AlSb2S4Br (C2/m) / r2SCAN+rVV10 / E above hull 28 meV per atom / cohesive energy E_c 3.56 eV per atom / theoretical density 4.31 g/cm3 / E_form (SOC) -0.659 eV per atom
KBeCrS3 (Cmcm, no. 63) / r²SCAN / E above hull 0.0 meV per atom / cohesive energy E_c 4.08 eV per atom / theoretical density 2.79 g/cm3